First-principles data

Cs2 H17 in P3 was studied in r²SCAN, where its V/N equals 15.0 Å³ per atom.